DFT results

Calculations on Al2GeTe [I-42d] with HSE06 with spin-orbit coupling yield a difference between the direct and fundamental band gaps (HSE06+SOC) of 0.00 eV and a spin–orbit lowering of the HSE06 gap Eg of 0.16 eV.